Simulation summary

Task: estimate the HSE06 result for Co4Ag (R-3m) (on the lattice of Co4Cu).
Answer: electronic density of states near the Fermi level (within about 0.2 eV) 0.393 states/eV per atom, near-E<sub>F</sub> spin polarization -53.13 % and largest local spin magnetic moment μ<sub>spin</sub> 2.013 μB

Q: What does vdW-DF3-opt1 give for InCuIrTi (No. 216) (biaxially strained by +1.6% in the (111) plane, cell otherwise fixed)?
A: The electronic density of states near the Fermi level (within about 0.2 eV) is 0.866 states/eV per atom and the Fermi-surface average of v<sub>F</sub> is 2.837 10⁵ m/s.

Q: What does r²SCAN+rVV10 give for Ru<sub>2</sub>ScP<sub>2</sub> (No. 139)?
A: The electronic density of states near the Fermi level (within about 0.2 eV) is 0.364 states/eV per atom.

Q: What does GAM give for FeRhNi6 (Fmmm)?
A: The electronic density of states near the Fermi level (within about 0.2 eV) is 1.217 states/eV per atom, the near-E<sub>F</sub> spin polarization is -74.87 % and the largest local spin magnetic moment μ<sub>spin</sub> is 3.050 μB.

Task: estimate the optB88-vdW result for YIrP2 (I-4m2) (on the lattice of YNiP2).
Answer: electronic density of states near the Fermi level (within about 0.2 eV) 0.467 states/eV per atom and Fermi-surface average of v<sub>F</sub> 4.453 10⁵ m/s

Q: What does SCAN+rVV10 give for AuCoP (F-43m)?
A: The electronic density of states near the Fermi level (within about 0.2 eV) is 0.347 states/eV per atom, the Fermi-surface average of v<sub>F</sub> is 7.416 10⁵ m/s, the near-E<sub>F</sub> spin polarization is 21.95 % and the largest local spin magnetic moment μ<sub>spin</sub> is 1.513 μB.

Q: What does EV93 give for Co<sub>2</sub>Fe<sub>2</sub>Cr<sub>3</sub> (No. 8)?
A: The electronic density of states near the Fermi level (within about 0.2 eV) is 1.105 states/eV per atom, the near-E<sub>F</sub> spin polarization is -12.11 % and the largest local spin magnetic moment μ<sub>spin</sub> is 2.298 μB.

Task: estimate the mBEEF result for AlRu<sub>3</sub>W<sub>2</sub> (No. 123) (in the unit cell of Ti<sub>2</sub>Ru<sub>3</sub>Al).
Answer: electronic density of states near the Fermi level (within about 0.2 eV) 1.010 states/eV per atom